Computed values

| Formula | Space group | Method | Result |
|---|---|---|---|
| YLuAg4O8 | I-4 | PBEsol | volume of the unit cell 340.8 Å³; number of atoms in the cell 28 |
| hexagonal CdS | - | PBEsol | volume of the unit cell 99.27 Å³; number of atoms in the cell 4; volume per atom 24.82 Å³ |
| Ga2PSb | I-42d | r²SCAN+D3(BJ)-ATM | volume of the unit cell (16 atoms) 381.5 Å³; volume per atom 23.84 Å³ |
| AlGaYLa | Amm2 | r2SCAN | volume of the unit cell 215.7 Å³; number of atoms in the cell 8 |